Compound  Space group  System  Method  Remark  Result
ScCo3C  Pm-3m  -  r2SCAN meta-GGA  -  mean on-site interatomic force constant (IFC) for Sc 132 N/m; mean on-site interatomic force constant (IFC) for Co 161 N/m; mean on-site interatomic force constant (IFC) for C 263 N/m
tetragonal FeRu₄Ga₃  I4/mmm  Ru-99 Moessbauer spectrometry  r2SCAN meta-GGA  -  Ru isomer shift relative to Ru metal -0.48 mm/s
rhombohedral Ti₃Mo₃RhCu  R3  -  HSE06 hybrid DFT  -  density of states within about 0.2 eV of the Fermi energy 0.550 states/eV per atom
tetragonal CaRhSn₅  P4/mmm  -  r2SCAN meta-GGA  -  closest Rh–Sn contact distance 2.79 angstrom; closest Ca–Sn contact distance 3.30 angstrom
orthorhombic Lu₃Ni₂Ge₃  Cmcm  -  r2SCAN meta-GGA  metallic, and in good metals electrons carry most of the heat  K/μ 1.52; longitudinal wave speed c_L 4.58 km/s; transverse acoustic velocity 2.71 km/s; mean sound speed 3.00 km/s; Debye temperature 342 K; amorphous limit of the lattice thermal conductivity 0.82 W m-1 K-1
trigonal Mg₂Ga₂Se₅  P-3m1  -  HSE06 hybrid DFT  -  calculated monolayer band gap 1.59 eV
hexagonal Zn₂Sn₃O₈  P6₃mc  -  r2SCAN meta-GGA  -  average frequency weighted by the Zn partial VDOS 168 cm⁻¹; average frequency weighted by the Sn partial VDOS 209 cm⁻¹; average frequency weighted by the O partial VDOS 457 cm⁻¹
rhombohedral HfNb₄  R-3m  -  r2SCAN meta-GGA  -  density of states within about 0.2 eV of the Fermi energy 1.356 states/eV per atom
HfZrMo6N8  Fmmm  -  r2SCAN meta-GGA  -  cell volume per atom 11 Å^3/atom
hexagonal Mn₃Cu₃Ge₂  P-6m2  -  r2SCAN meta-GGA  -  formation energy from the elements 0.0 eV atom⁻¹
Dy4Te3S4  C2/m  -  r2SCAN+rVV10  without LO-TO splitting  maximum zone-center phonon frequency (no LO-TO splitting) 329 cm⁻¹
MAX-phase Ti₂GaN  -  -  r2SCAN meta-GGA  -  11 component of the elastic stiffness tensor in Voigt notation 327 GPa; 12 component of the elastic stiffness tensor in Voigt notation 81.8 GPa; 13 component of the elastic stiffness tensor in Voigt notation 106 GPa; 33 component of the elastic stiffness tensor in Voigt notation 303 GPa; 44 component of the elastic stiffness tensor in Voigt notation 130 GPa